Task: estimate the Boltzmann equation in r2SCAN result for Rb3PdO2 (space group Pnnm).
Answer: mean ratio of phonon line width to phonon frequency at 300 K (DFT-BTE, r2SCAN) 12.75 %

Q: What does Boltzmann equation in r2SCAN give for FeIrO4 (space group P2/c, monoclinic) (temperature: 300)?
A: The mean ratio of phonon line width to phonon frequency at 300 K (DFT-BTE, r2SCAN) is 1.36 % and the off-diagonal share of the lattice thermal conductivity at 300 K from r2SCAN Boltzmann transport is 1.94 %.

Task: estimate the Boltzmann equation in r2SCAN result for ZrTiRu4Sn2 (space group P4/mmm, tetragonal) (temperature: 300).
Answer: mean ratio of phonon line width to phonon frequency at 300 K (DFT-BTE, r2SCAN) 0.30 % and off-diagonal share of the lattice thermal conductivity at 300 K from r2SCAN Boltzmann transport 1.00 %